Simulation summary

Within MACE-MPA-0 (machine-learned potential), a Cu-on-Mg substitution in tetragonal Mg2Pt9Y in #123 (1-in-4 replacement) is found to have a substitutional energy of 2.15 eV.